Simulation summary

SevenNet-0 (machine-learned potential) predicts that Ga4AlPN4 (Imm2) has a unit cell volume (20 atoms) of 265.5 Å³ and a volume per atom of 13.27 Å³.